MgIn2HfO6 (R3, no. 146); MACE-MPA-0 (machine-learned potential); cell volume (hexagonal axes, 30 atoms): 373.1 Å³; volume per atom: 12.44 Å³